DFT results

sodium yttrium fluoride (space group R-3m, #166) by SevenNet-0 (machine-learned potential) -> conventional cell volume (hexagonal axes) 259.6 Å³, number of atoms in the cell 18
HfRe (space group Pm-3m) by GGA-PBEsol -> volume of the conventional unit cell 34.08 Å³, number of formula units Z 1
lanthanum sulfide iodide (space group P21/c, #14) by r2SCAN+rVV10 -> unit cell volume 381.0 Å³, number of atoms in the cell 12
LiSn2Se3 (space group Immm) by r2SCAN+rVV10 -> unit-cell volume 284.8 Å³, number of formula units Z 2
Nb3Cu2Al4 (space group C2/m) by PET-OMAD-S (machine-learned potential) -> unit cell volume (Z = 2) 273.3 Å³
lithium niobate (space group P4mm, #99) by GGA-PBEsol -> unit cell volume 62.02 Å³, number of formula units Z 1
potassium tetraiodozincate (space group P21/m, #11) by r²SCAN -> volume of the conventional unit cell 588.6 Å³, number of atoms in the cell 14
OsO2Br2 (space group I4/mmm, #139) by r2SCAN+rVV10 -> cell volume 205.6 Å³, number of formula units Z 2, volume per atom 20.56 Å³
alpha-sodium cobalt oxide by GGA-PBE -> unit cell volume (hexagonal axes) 115.7 Å³, number of atoms in the cell 12
CoCuAl2 (space group Fm-3m, #225) by PET-OMat-S (machine-learned potential) -> unit cell volume (Z = 4) 198.4 Å³
Ta6SnGe (space group Pm-3, #200) by GGA-PBEsol -> unit cell volume 140.1 Å³, number of atoms in the cell 8, volume per atom 17.52 Å³
Tl2Te3O7 (space group P-1, #2) by r²SCAN -> unit-cell volume (Z = 2) 443.3 Å³